At the r²SCAN+rVV10 level, In<sub>6</sub>Al<sub>6</sub>SbAs<sub>11</sub> (P222<sub>1</sub>, orthorhombic) shows a magnetic moment per formula unit of 0.00 μB.
At the r²SCAN level, Y<sub>3</sub>Hf<sub>2</sub>N<sub>5</sub> (C2/m, monoclinic) shows a magnetic moment per formula unit of 0.00 μB.
At the r²SCAN level, Sr2CaSb2 (P-3m1) shows a net magnetic moment of 0.00 μB/formula unit.
According to r²SCAN, Co2NiNb2O8 (C2/c) (remark: another spin order may be lower) has a magnetic moment per formula unit of 8.00 μB.
According to HSE06, Mo<sub>2</sub>CrRhN (P4/mmm, tetragonal) (remark: doubtful; another spin order may be lower) has a net magnetic moment of 0.83 μB/formula unit.
According to r²SCAN+rVV10, Co<sub>2</sub>Se<sub>2</sub>ICl (Pmm2, orthorhombic) has a magnetic moment of 0.00 μB per formula unit.
At the r²SCAN level, TiSn<sub>2</sub>O<sub>4</sub> (P4<sub>2</sub>/mbc, tetragonal) shows a magnetic moment per formula unit of 0.00 μB.
According to r²SCAN+rVV10, Ta<sub>4</sub>NbSe<sub>10</sub> (R3m, rhombohedral) has a total magnetic moment of 4.04 μB per formula unit.
At the HSE06 level, FeCo<sub>2</sub>Pt<sub>5</sub>Ni<sub>2</sub> (P2/m, monoclinic) (remark: another spin order may be lower) shows a total magnetic moment per formula unit of 12.29 μB.
At the r²SCAN level, KCaSb (P4/nmm, tetragonal) shows a total magnetic moment of 0.00 μB per formula unit.
At the rev-vdW-DF2 level, Sc2SBr2 (R-3m) shows a net magnetic moment of 0.00 μB/formula unit.
According to r²SCAN, LiBi2TaO6 (R3) has a magnetic moment of 0.00 μB per formula unit.